Simulation summary

Al4Se3S3 (space group Cm) | PET-OMat-S+D3(BJ) (machine-learned potential) | unit cell volume (20 atoms) 418.8 Å³
cubic InCs2SbBr6 (space group Fm-3m, no. 225) | r2SCAN | unit-cell volume (Z = 4) 1591 Å³